Simulation summary

With DFT-PBEsol, we obtain for SrGd2NiO5 [Immm] a density of 7.557 g/cm³, a mean distance to the nearest neighbour of 2.182 Å, a lattice constant a of 3.702 Å, a lattice constant b of 5.681 Å, a lattice constant c of 11.30 Å and a mean distance from the Sr site to its 10 nearest neighbours of 2.846 Å.
With HSE06+SOC, we obtain for electrons in SrGaGeH [P3m1] a Seebeck coefficient at 300 K (doping 1e+18 per cm³) of -503 μV/K, a Seebeck coefficient at 300 K (doping 1e+19 per cm³) of -307 μV/K, a Seebeck coefficient at 300 K (doping 1e+20 per cm³) of -127 μV/K and a Seebeck coefficient at 300 K (doping 1e+21 per cm³) of -28 μV/K.
Calculations on BaSr3Pb2 [Pmc21] with DFT-r2SCAN yield a r2SCAN gap without the coupling of 0.39 eV.
With SOGGA, we obtain for Ag5PO4F2 [Amm2, No. 38] (ε_[100] = +1.5%, uniaxial) a calculated band gap of 0.00 eV.
With DFT-r2SCAN, we obtain for Y3Mg7 [C2/m] a mean Bader basin volume (Y) of 23.7 Å³ and a mean Bader basin volume (Mg) of 26.4 Å³.
Calculations on electrons in BaTaO2N [P4/mmm] with r2SCAN+SOC (remark: The undoped crystal's own electrons and holes change the coefficient by 10 μV/K or more up to 10¹⁹ per cm³ at 900 K, and the second set's often at heavier doping and lower temperature too. Those values hang on the gap, and on giving electrons and holes the same relaxation time. r2SCAN usually makes a gap too narrow. HSE06 gives these bands a gap of 1.43 eV) yield a highest power factor over relaxation time (300 K) of 9.7 ×10¹⁰ W/(m K² s), a highest power factor over relaxation time (600 K) of 35 ×10¹⁰ W/(m K² s) and a highest power factor over relaxation time (900 K) of 67 ×10¹⁰ W/(m K² s).
Calculations on Ag2CuBrCl3 [R-3m, No. 166] with r2SCAN+U yield a resistivity times mean free path along worst axis of 52.2 ×10⁻¹⁶ Ω m² and a spin polarisation of current of -97 %.
With DFT-r2SCAN, we obtain for HfTa5C4 [C2/m] an energy of formation of -0.68 eV/atom.
Calculations on WIrNiSi3 [Pmm2] with DFT-r2SCAN yield a density of states within about 0.4 eV of the Fermi level of 0.562 states/eV per atom and a highest zone-centre vibration of the computed cell of 377.1 cm⁻¹.
Calculations on RbNiPF6 [P3, No. 143] with PBEsol0 yield a net moment of 0.22 μB/atom.
Calculations on W3NbSi2C6 [P3m1, No. 156] with DFT-HSE06 yield a calculated band gap of 0.00 eV.
With r2SCAN+rVV10, we obtain for HgZnTe2 [R3m, No. 160] an electron density of states mass of 0.045 m_e, an effective density of conduction states at 300 K of 2.4e+17 per cm³, a distance to the next conduction band of 1.07 eV, a hole mass of 0.41 m_e, a hole density of states mass of 0.99 m_e and an effective density of valence states at 300 K of 2.5e+19 per cm³.
With SevenNet-l3i5 (machine-learned potential), we obtain for Lu2AsSb [R-3m] a shear modulus (Hill average) of 35.19 GPa, a Young's modulus (Hill average) of 90.78 GPa, an elastic constant C11 of 112.3 GPa, an elastic constant C12 of 41.26 GPa, an elastic constant C13 of 58.43 GPa and an elastic constant C33 of 108.1 GPa.
With DFT-r2SCAN, we obtain for MgCd2O3 [Cc, No. 9] an elastic constant (C46) of -15.0 GPa.
With r2SCAN+rVV10, we obtain for Ba2SrYSe4 [P2/m, No. 10] an elastic constant (C11) of 89.1 GPa, an elastic constant (C12) of 25.9 GPa, an elastic constant (C13) of 38.2 GPa, an elastic constant (C22) of 88.1 GPa, an elastic constant (C23) of 39.4 GPa and an elastic constant (C33) of 84.0 GPa.
Calculations on V3Ta2NbC6 [P4mm, No. 99] with vdW-DF2 yield a density of states within about 0.4 eV of the Fermi level of 0.497 states/eV per atom.